B2 TiAl in Pm-3m by PET-MAD-S 1.6 (machine-learned potential) → unit cell volume 31.76 Å³, number of atoms in the cell 2
K2RbP in Fm-3m by DFT-LDA → volume of the conventional unit cell (16 atoms) 463.3 Å³
AlAsO4 in P2/c by DFT-LDA → unit cell volume (12 atoms) 104.5 Å³
RbGdCl4 in P-1 by r²SCAN → cell volume (Z = 2) 355.3 Å³, volume per atom 29.61 Å³
Y7ZrW4N16 in Pm by r²SCAN → cell volume V (28 atoms) 422.8 Å³
Cr5AlC4 in P63/mmc by GGA-PBEsol → cell volume 188.0 Å³, number of atoms in the cell 20
Ca2NaC6S2 in R3m by r²SCAN → cell volume V (hexagonal axes) 507.9 Å³, number of formula units Z 3
CdCa2SrF8 in Pmmm by r²SCAN → unit cell volume (Z = 1) 168.0 Å³